Simulation summary

DFT (r2SCAN) predicts that ordered Pt3Si0.75Ge0.25 (Cm) has a unit cell volume of 481.6 Å³, a number of atoms in the cell of 32 and a volume per atom of 15.05 Å³.
DFT (r2SCAN) predicts that In3GaS4 (Cmmm) has a unit cell volume (16 atoms) of 350.2 Å³.
DFT (PBEsol) predicts that CuInSn (Cm) has a unit cell volume (Z = 2) of 124.4 Å³ and a volume per atom of 20.73 Å³.
SevenNet-l3i5+D3(BJ) (machine-learned potential) predicts that C6H9BF3NO (P2_1/c) has a unit cell volume (Z = 4) of 743.2 Å³.
mBEEF gives Th2N2Se (P-3m1) a unit cell volume of 99.86 Å³ and a number of atoms in the cell of 5.
DFT (r2SCAN) predicts that MoCr5 (Cmmm) has a unit cell volume (Z = 2) of 144.5 Å³.
r²SCAN+rVV10 predicts that Sc4GaS2 (Cmcm) has a unit cell volume of 543.5 Å³ and a number of atoms in the cell of 28.
optB86b-vdW gives AgLiCdSiSe2S2 (P1) a unit cell volume of 183.0 Å³ and a number of atoms in the cell of 8.
PET-OMat-S (machine-learned potential) gives VNb (Pmm2) a unit cell volume (8 atoms) of 127.9 Å³.
DFT (r2SCAN) predicts that ordered Na0.5Li0.5Si6C6 (P3m1) has a unit cell volume of 289.1 Å³ and a number of atoms in the cell of 26.
DFT (r2SCAN) gives KNbN2 (P4_12_12) a unit cell volume (Z = 4) of 297.6 Å³ and a volume per atom of 18.60 Å³.
r²SCAN+SOC predicts that MgLaCu2 (Fm-3m) has a unit cell volume of 324.8 Å³ and a number of formula units Z of 4.
MACE-MPA-0+D3(BJ) (machine-learned potential) predicts that CaMgSn2O6 (Imm2) has a unit cell volume (Z = 2) of 242.0 Å³.
rVV10+U gives EuNiZnAl2 (I4mm) a unit cell volume of 192.3 Å³ and a number of atoms in the cell of 10.
PET-OMat-S (machine-learned potential) gives KPtH3 (P63/mmc) a unit cell volume of 155.8 Å³, a number of atoms in the cell of 10 and a volume per atom of 15.58 Å³.
r²SCAN+U+rVV10 predicts that Rb2CrSnCl6 (C2/m) has a unit cell volume (Z = 2) of 568.2 Å³.
PET-OMAD-S (machine-learned potential) gives YRu2P2 (I4/mmm) a unit cell volume (10 atoms) of 152.3 Å³.
DFT (r2SCAN) predicts that CaAgVO4 (Cmcm) has a unit cell volume (28 atoms) of 390.0 Å³ and a volume per atom of 13.93 Å³.
r²SCAN+rVV10 gives SmInS3 (R3c) a unit cell volume (hexagonal axes, Z = 6) of 728.1 Å³.
DFT (PBEsol) predicts that Ti2CrN3 (P-3m1) has a unit cell volume (6 atoms) of 53.89 Å³ and a volume per atom of 8.982 Å³.
DFT (r2SCAN) gives Ba2InNbO6 (barium indium niobate) (P4/mmm) a unit cell volume of 144.5 Å³ and a number of formula units Z of 1.
rev-vdW-DF2 gives ordered W0.5Mo0.5S1.5Se0.5 (Cm) a unit cell volume (12 atoms) of 222.9 Å³ and a volume per atom of 18.58 Å³.
DFT (PBE) gives Sc2AgAl (F-43m) a unit cell volume (Z = 4) of 317.9 Å³ and a volume per atom of 19.87 Å³.
DFT (LDA) gives MgS (P63mc) a unit cell volume (Z = 4) of 179.2 Å³ and a volume per atom of 22.40 Å³.